Simulation summary

Formula & Symmetry & Method & Remark & Total magnetic moment per atom [μB/atom] \\
\hline
RbLiTiO3 & Cmcm & r2SCAN & - & 0.00 \\
L12 Ga₃Sc & Pm3̄m & r2SCAN & - & 0.00 \\
NiScSi & P6₃/mmc & r2SCAN & - & 0.00 \\
CdPtZr₄ & P4/mmm & PBEsol & - & 0.00 \\
Rh₄Gd₃As₄ & Pmmm & r2SCAN & the magnetic order is undecided & 1.93 \\
Mn₂Cl₅ & P2₁ & r²SCAN+U+rVV10 & - & 0.00 \\
Ga₄RhNiLi & P4/mmm & r2SCAN & - & 0.00 \\
FeBO₃ & P6₃22 & r2SCAN & - & 0.00 \\
Co₂CsF₇ & P2/c & r²SCAN+U & - & 0.00 \\
AlNiNb & F4̄3m & PBE & - & 0.00 \\
Co₅LaH₄ & Cmmm & r2SCAN & - & 0.79 \\
HgBaO₂ & R3̄m & r2SCAN & - & 0.00 \\